crystal	space group	theory	shear modulus [GPa]	Young's modulus [GPa]	Poisson ratio	density [g/cm³]	hydrostatic bulk modulus [GPa]	universal anisotropy index
Ba3InAlSn2	Imm2	DFT-r2SCAN	21.0	51.8	0.23	5.04	32.3	0.31